Calculated properties

formula, space group, case, method, remark, Seebeck coefficient S at T = 600 K and doping concentration 1e+18 cm⁻³ [μV/K], Seebeck coefficient S at T = 600 K and doping concentration 1e+19 cm⁻³ [μV/K], Seebeck coefficient S at T = 600 K and doping concentration 1e+20 cm⁻³ [μV/K], Seebeck coefficient S at T = 600 K and doping concentration 1e+21 cm⁻³ [μV/K]
Ba3P2S8, P-3m1, electrons, HSE06+SOC, -, -517, -323, -152, -42
SnTi2, No. 194, hole carriers, r²SCAN+SOC, "The undoped crystal's own electrons and holes change the coefficient by 10 μV/K or more up to 10²¹ per cm³ at 300 K, up to 10²¹ at 600 K and up to 10²¹ at 900 K, and the second set's often at heavier doping and lower temperature too. Those values hang on the overlap, and on giving electrons and holes the same relaxation time. HSE06 gives these bands no gap", 8, 9, 14, 54
silver diphosphide (AgP2), No. 14, hole carriers, r²SCAN+SOC, "The undoped crystal's own electrons and holes change the coefficient by 10 μV/K or more up to 10¹⁸ per cm³ at 900 K, and the second set's often at heavier doping and lower temperature too. Those values hang on the gap, and on giving electrons and holes the same relaxation time. r2SCAN usually makes a gap too narrow. HSE06 gives these bands a gap of 1.23 eV", 513, 321, 168, 84
LaBN2, No. 2, hole carriers, HSE06+SOC, -, 737, 538, 342, 158